Calculated properties

1. rhombohedral Ba2Mg3Al (space group R-3m): HSE06 lowest optical phonon frequency at Γ (imaginary shown as negative) 82.87 1/cm
2. InGaZnO4 (space group P2/m), W on In's site next to Zn on Ga's site, an ordered alloy: HSE06 (remark: shallow levels aren't counted) highest stable charge state q_max 2 e, lowest stable net charge 0 e
3. monoclinic Li4AlSbO6 (space group C2): r2SCAN shifted to the HSE06 gap refractive index extrapolated to infinite wavelength 1.75, high-frequency dielectric constant 3.07, real part of the complex refractive index at 589 nm 1.77, zero-frequency electronic birefringence Δn(0) 0.040, Δn at 589 nm 0.042, V_d 59
4. Ba2IrO4 (space group I4/mmm), +2% biaxial strain in the (001) plane: PBEsol mean atomic volume 16 Å3/atom